{"compound": "HfTiIr", "space_group": "Imma, orthorhombic", "method": "DFT-r2SCAN", "single-crystal elastic constant C44 [GPa]": 87.0, "single-crystal elastic constant C55 [GPa]": 101, "single-crystal elastic constant C66 [GPa]": 80.1}
{"compound": "NaTbSi2O6", "space_group": "P-1, triclinic", "method": "DFT-r2SCAN", "single-crystal elastic constant C45 [GPa]": 13.4, "single-crystal elastic constant C46 [GPa]": -7.6, "single-crystal elastic constant C56 [GPa]": -7.7}
{"compound": "LiLa4AuO8", "space_group": "Cmmm, orthorhombic", "method": "DFT-r2SCAN", "single-crystal elastic constant C44 [GPa]": 39.6, "single-crystal elastic constant C55 [GPa]": 39.2, "single-crystal elastic constant C66 [GPa]": 39.6}
{"compound": "V3W4Mo4", "space_group": "C2/m", "method": "DFT-r2SCAN", "single-crystal elastic constant C44 [GPa]": 133, "single-crystal elastic constant C55 [GPa]": 137, "single-crystal elastic constant C66 [GPa]": 117, "single-crystal elastic constant C15 [GPa]": 20.3, "single-crystal elastic constant C25 [GPa]": -26.1, "single-crystal elastic constant C35 [GPa]": 6.3}
{"compound": "C32H28MnO10", "space_group": "P-1, triclinic", "method": "r²SCAN+rVV10", "single-crystal elastic constant C24 [GPa]": -12.8, "single-crystal elastic constant C25 [GPa]": 8.4, "single-crystal elastic constant C26 [GPa]": -13.1, "single-crystal elastic constant C34 [GPa]": -18.6, "single-crystal elastic constant C35 [GPa]": 12.2, "single-crystal elastic constant C36 [GPa]": -17.3}
{"compound": "Sr8AgGa2", "space_group": "C2/m, monoclinic", "method": "DFT-r2SCAN", "single-crystal elastic constant C44 [GPa]": 16.0, "single-crystal elastic constant C55 [GPa]": 6.8, "single-crystal elastic constant C66 [GPa]": 17.0, "single-crystal elastic constant C15 [GPa]": -3.4, "single-crystal elastic constant C25 [GPa]": -0.1, "single-crystal elastic constant C35 [GPa]": -2.4}
{"compound": "V2Si", "space_group": "Pnma, orthorhombic", "method": "DFT-r2SCAN", "single-crystal elastic constant C44 [GPa]": 102, "single-crystal elastic constant C55 [GPa]": 87.9, "single-crystal elastic constant C66 [GPa]": 131}
{"compound": "Sr3AsBrCl2", "space_group": "P4/mmm", "method": "r²SCAN+rVV10", "single-crystal elastic constant C11 [GPa]": 87.4, "single-crystal elastic constant C12 [GPa]": 8.2, "single-crystal elastic constant C13 [GPa]": 9.4, "single-crystal elastic constant C33 [GPa]": 91.6, "single-crystal elastic constant C44 [GPa]": 15.8, "single-crystal elastic constant C66 [GPa]": 14.9}